First-principles data

According to r2SCAN meta-GGA, a (010) slab of LiZn2AlO4 (lithium zinc aluminum oxide) (No. 31) has a surface formation energy of 1.17 J/m2.